| crystal | functional | remark | result |
|---|---|---|---|
| Fm-3m barium magnesium tungstate (100) on a P-4m2 InGaP2(100) [zincblende (110)] substrate, lattice match 4 | r2SCAN+rVV10 | - | work of separation 0.762 J/m²; shortest distance across 2.21 Å; interface dipole -2.69 eV |
| Fd-3m LaNi2(100) on a P6_3/mmc hafnium(10-10) substrate | r2SCAN+rVV10 | - | work of separation 3.43 J/m²; shortest distance across 2.53 Å; contact potential -0.544 eV |
| Imma BaAg2(011) on an I-42d silver aluminum selenide (101) substrate | r2SCAN+rVV10 | this method failed a lab check: work of separation | work of separation 1.13 J/m² |
| Pm-3m TbMg(110) on Ama2 Sr2SnS4(100) | r2SCAN+rVV10 | this method failed a lab check: work of separation | work of separation 2.42 J/m² |
| C2/m CuAl(001) on a P4/mmm TiAlN2(001) [rock salt (100)] substrate | r2SCAN+rVV10 | - | work of separation 2.94 J/m²; shortest distance across 2.01 Å; contact potential 2.82 eV |
| R-3m lithium cobalt oxide (10-14) on a F-43m boron nitride (110) substrate | r2SCAN+rVV10 | - | work of separation 1.11 J/m²; shortest distance across 1.50 Å; interface dipole -1.43 eV |
| thallium(0001)/PdCoO2(01−11) | r2SCAN+rVV10 | - | work of separation 1.64 J/m²; work of adhesion (at most twice the metal's surface energy) 0.94 J/m²; contact angle 0 degrees; spacing 1.40 Å |
| F-43m beryllium telluride (110) on a Fd-3m germanium(110) substrate, lattice match 2 | r2SCAN+rVV10 | - | work of separation 1.10 J/m²; shortest distance across 2.27 Å; interface dipole -0.16 eV |